Simulation summary

Crystal & Symmetry & Functional & Volume-normalized absorption cross section of a small nanosphere in water (400–700 nm) [μm²/μm³] & Volume-normalized absorption cross section of a small nanosphere in water (700–1350 nm) [μm²/μm³] \\
\hline
GaIn6 & C2/m, no. 12 & DFT (r2SCAN) & 4.8 & 1.4 \\
GaV2C & P63/mmc, no. 194 & DFT (r2SCAN) & 11 & 5.9 \\
Ta2ScBa3O9 & P-3m1, no. 164 & DFT (r2SCAN) & 1.7 & 23 \\
Sn6Nb6La & P6/mmm, no. 191 & DFT (r2SCAN) & 13 & 4.8 \\